Simulation summary

hybrid DFT (HSE06) run on MoNbRuCu (P2/m) finished: unit cell volume = 58.13 Å³, number of formula units Z = 1
DFT (r2SCAN) run on NaFeO3 (C2/m) finished: unit-cell volume = 221.4 Å³, number of atoms in the cell = 20
DFT-PBEsol run on MgAgCl3 (R-3) finished: unit-cell volume (hexagonal axes) = 647.3 Å³, number of atoms in the cell = 30
HISS run on trigonal CSn3 (P3m1) finished: unit cell volume (Z = 3) = 274.6 Å³